Calculations on PbSnS2 in #166 with CHGNet 0.3.0 (machine-learned potential) yield a volume of the conventional unit cell (hexagonal axes) of 313.2 Å³ and a number of atoms in the cell of 12.

With DFT (PBE), we obtain for CdZn2Se3 in #186 a conventional cell volume of 306.6 Å³, a number of formula units Z of 2 and a volume per atom of 25.55 Å³.

With DFT (PBEsol), we obtain for B1 hafnium monocarbide a volume of the conventional unit cell (8 atoms) of 97.66 Å³ and a volume per atom of 12.21 Å³.

With r2SCAN meta-GGA, we obtain for Be2VN3 in #164 a volume of the conventional unit cell of 48.18 Å³ and a number of atoms in the cell of 6.